Computed values

compound & symmetry & method & remark & direct-transition absorption onset at α = 1 × 10⁴ cm⁻¹ [eV] & calculated excess of the optical onset over the energy gap [eV] & direct-transition absorption onset at α = 10 × 10⁴ cm⁻¹ [eV] & α_dir(589 nm) [per μm] & ideal solar cell efficiency η (thickness L = 0.5 μm, direct absorption) [%] \\
\hline
Cs₂(OH)F & P2₁/m, #11 & r2SCAN shifted to the HSE06 gap & - & 5.70 & 0.25 & 6.88 & 0.00 & 0.0 \\
NaMn(AsO₄)(CO₃) & P2₁, #4 & r2SCAN+U shifted to the HSE06 gap & - & 3.65 & 0.11 & 3.71 & 0.00 & 0.8 \\
C₈H₇NdO₉ & P-1, #2 & r2SCAN+rVV10 shifted to the HSE06 gap & 4f levels left out & 6.30 & 0.23 & 6.87 & 0.00 & 0.0 \\
Rb2In2As2O7 & P-3m1 & r2SCAN shifted to the HSE06 gap & - & 4.48 & 0.17 & 4.69 & 0.00 & 0.0 \\
FrK2At3 & P-3m1 & r2SCAN shifted to the HSE06 gap + spin-orbit coupling & - & 2.97 & 0.03 & 4.33 & 0.00 & 4.8 \\
BaUTaO6 & P-31c & r2SCAN+U shifted to the HSE06 gap & - & 5.14 & 1.57 & 5.52 & 0.00 & 0.1 \\
C₉H₆N₁₂S₄Zn₄ & R3m, #160 & r2SCAN+rVV10 shifted to the HSE06 gap & - & 5.07 & 0.20 & 5.38 & 0.00 & 0.0 \\
Pb₃Zr₂TiO₉ & Cm, #8 & r2SCAN shifted to the HSE06 gap & - & 3.98 & 0.04 & 4.61 & 0.00 & 0.0 \\
RbPdAlF₆ & Pnma, #62 & r2SCAN shifted to the HSE06 gap & - & 4.16 & 0.47 & 4.22 & 0.00 & 0.1 \\
LiC2O2 & C2/m & r2SCAN shifted to the HSE06 gap & - & 4.06 & 0.36 & 4.68 & 0.00 & 0.0 \\
PtSO₄ & Cc, #9 & r2SCAN+rVV10 shifted to the HSE06 gap & - & 3.90 & 0.29 & 4.38 & 0.00 & 0.2 \\
ReO₂F₃ & P2₁/c, #14 & r2SCAN+rVV10 shifted to the HSE06 gap & - & 5.32 & 0.02 & 5.37 & 0.00 & 0.0 \\
CsAsP₂O₈ & R-3, #148 & r2SCAN shifted to the HSE06 gap & - & 5.75 & 0.25 & 5.87 & 0.00 & 0.0 \\
C₆H₆N₂O₂S & P2₁/c, #14 & r2SCAN+rVV10 shifted to the HSE06 gap & - & 4.16 & 0.03 & 4.24 & 0.00 & 0.0 \\
C7H11N3O & P21/m & r2SCAN+rVV10 shifted to the HSE06 gap & - & 5.53 & 0.10 & 6.20 & 0.00 & 0.0 \\
C₁₄H₁₁ClN₂O & P-1, #2 & r2SCAN+rVV10 shifted to the HSE06 gap & - & 4.04 & 0.02 & 4.06 & 0.00 & 0.0 \\
C₂H₃Cl₃GaN & Pnma, #62 & r2SCAN+rVV10 shifted to the HSE06 gap & - & 6.73 & 0.21 & 6.86 & 0.00 & 0.0 \\
Cs2Mg3F8 & C2/m & r2SCAN shifted to the HSE06 gap & - & 8.19 & 0.20 & 9.63 & 0.00 & 0.0 \\
C₁₉H₁₂N₂O₂ & C222₁, #20 & r2SCAN+rVV10 shifted to the HSE06 gap & - & 3.63 & 0.01 & 4.10 & 0.00 & 0.6 \\
K₃CaHAs₂O₈ & C2/m, #12 & r2SCAN shifted to the HSE06 gap & - & 6.68 & 0.72 & 7.14 & 0.00 & 0.0 \\
Gd₂GeO₅ & Pnma, #62 & r2SCAN shifted to the HSE06 gap & - & 5.61 & 0.47 & 6.15 & 0.00 & 0.0 \\
Zn(NO₃)₂ & R-3, #148 & r2SCAN shifted to the HSE06 gap & - & 5.50 & 0.16 & 6.54 & 0.00 & 0.0 \\
K₃YSi₂O₇ & P6₃/mmc, #194 & r2SCAN shifted to the HSE06 gap & - & 6.52 & 1.34 & 7.65 & 0.00 & 0.0 \\
C₁₃H₁₁CuNO₄ & Cc, #9 & r2SCAN+rVV10 shifted to the HSE06 gap & - & 3.26 & 0.18 & 3.60 & 0.00 & 2.0 \\